crystal	space group	method	result
trigonal ScHfCuAl3	P-3m1, #164	DFT (r2SCAN)	cell volume V 200.3 Å³; number of atoms in the cell 12; volume per atom 16.69 Å³
rhombohedral Ti2CoVSi2	R3m, #160	SevenNet-0 (machine-learned potential)	cell volume (hexagonal axes) 255.6 Å³; number of atoms in the cell 18
orthorhombic arsenic pentoxide	Pnma, #62	DFT (r2SCAN)	conventional cell volume (Z = 4) 335.7 Å³
tetragonal TiClF3	I4/m, #87	r²SCAN+rVV10	volume of the conventional unit cell (Z = 8) 675.6 Å³